Simulation summary

compound & space group & theory & Curie temperature from energy mapping [K] \\
\hline
La4NiMn3O12 & R-3 & r²SCAN+U fit to orders, Monte Carlo & 435 \\